First-principles data

GGA-PBEsol gives CaPdAg₄ (space group F4̄3m) a density of electronic states g(E) within roughly 0.2 eV on either side of the Fermi level of 0.260 states/eV per atom.